Computed values

r2SCAN gives zincblende CdS (space group F-43m) a volume of the unit cell (8 atoms) of 204.1 Å³ and a volume per atom of 25.51 Å³. PBEsol predicts that BaMo2O6 (space group P-31m) has a unit cell volume (9 atoms) of 135.3 Å³. r2SCAN+rVV10 gives Nd4SbTe3 (space group Cmmm) a volume of the unit cell of 510.4 Å³ and a number of atoms in the cell of 16. SevenNet-l3i5 (machine-learned potential) predicts that V5TaIr2 (space group P-4m2) has a conventional cell volume of 115.2 Å³ and a number of atoms in the cell of 8. HSE06 gives Fe6GaCd (space group P4/mmm) (remark: doubtful: it relaxed to a cell whose proportions differ from the given one's by over 8%) a unit cell volume (Z = 1) of 110.4 Å³ and a volume per atom of 13.80 Å³. PET-OMat-S (machine-learned potential) gives TaV2Ni (space group Ama2) a unit-cell volume (Z = 4) of 223.5 Å³ and a volume per atom of 13.97 Å³. PET-OMat-S (machine-learned potential) gives Mn2FePdNi2 (space group P3m1) a volume of the unit cell of 75.91 Å³ and a number of atoms in the cell of 6. PBE predicts that hcp Pt (space group P63/mmc) has a cell volume V (2 atoms) of 31.46 Å³ and a volume per atom of 15.73 Å³. SevenNet-l3i5 (machine-learned potential) gives SiWO5 (space group I4mm) a unit cell volume of 215.6 Å³ and a number of atoms in the cell of 14. rigid-ion Morse (force field) predicts that Mg3ZnSn2O8 (space group R-3m) has a unit cell volume (hexagonal axes) of 483.3 Å³, a number of formula units Z of 3 and a volume per atom of 11.51 Å³. PET-MAD-S 1.6 (machine-learned potential) gives CaIrGa3 (space group I4mm) a unit cell volume of 193.6 Å³, a number of atoms in the cell of 10 and a volume per atom of 19.36 Å³. r2SCAN+D3(BJ) gives YHBr2 (space group P63/mmc) a cell volume V of 177.1 Å³ and a number of atoms in the cell of 8. PET-MAD-S 1.6 (machine-learned potential) predicts that BaAl3Si (space group I4mm) has a unit cell volume of 222.8 Å³ and a number of atoms in the cell of 10. PET-OMat-S (machine-learned potential) gives AuCuBr2 (space group P3m1) a conventional cell volume of 105.0 Å³ and a number of formula units Z of 1. PBE+U predicts that PbVBO4 (space group Cmce) has a unit-cell volume (Z = 8) of 686.0 Å³. HSE06 predicts that InGaPAs (space group R3m) has a cell volume (hexagonal axes, 24 atoms) of 583.8 Å³. PBEsol predicts that In3NAsSb (space group P3m1) has a unit cell volume (12 atoms) of 304.6 Å³ and a volume per atom of 25.38 Å³. LDA predicts that Hf2S2SeTe (space group P3m1) has a volume of the unit cell of 135.3 Å³ and a number of atoms in the cell of 6. r2SCAN+rVV10 predicts that Cs6AgAu2Br3 (space group C2/m) has a cell volume V (24 atoms) of 1136 Å³. HSE06 predicts that corundum-type Ti2O3 (space group R-3c) has a volume of the conventional unit cell (hexagonal axes, 30 atoms) of 315.9 Å³ and a volume per atom of 10.53 Å³. PET-OMAD-S (machine-learned potential) gives Ta2Ti3VC3 (space group P3m1) a cell volume V (Z = 1) of 114.8 Å³. PBEsol gives WSi2 (space group C222) a unit cell volume of 801.0 Å³, a number of atoms in the cell of 60 and a volume per atom of 13.35 Å³. PET-OMat-S (machine-learned potential) gives AuIn4 (space group C2/m) a cell volume V (Z = 2) of 262.3 Å³ and a volume per atom of 26.23 Å³. r2SCAN+rVV10 predicts that CsBePuSe3 (space group P2_1/m) has a volume of the unit cell (12 atoms) of 369.7 Å³.